Computed values

With a photodiode's simulation (drift-diffusion, with HSE06's gap and AMSET on r2SCAN's bands), we obtain for tetragonal YOF a bandwidth-efficiency product (BEP) of 0.00 GHz and a QE at 193 nm of 0.00 %. With a photodiode's simulation (drift-diffusion, with HSE06's gap and AMSET on r2SCAN's bands), we obtain for La$_{2}$Si$_{3}$O$_{9}$ (P6$_{3}$/m, No. 176) a bandwidth-efficiency product (BEP) of 0.00 GHz and a QE at 248 nm of 0.00 %.